formula	space group	method	result
Cu1 Nb1 O3	R3c	r2SCAN+U+rVV10	unit-cell volume (hexagonal axes) 331.8 Å³; number of formula units Z 6
As1 Cs1 O6 Te1	P312	r²SCAN	unit-cell volume 150.8 Å³; number of atoms in the cell 9
Ga2 Mg1 N2	P6₃/mmc	HSE	unit-cell volume (Z = 2) 115.9 Å³; volume per atom 11.59 Å³
RuBi2AlO6	R-3	GGA-PBEsol	unit-cell volume (hexagonal axes, 30 atoms) 344.3 Å³; volume per atom 11.48 Å³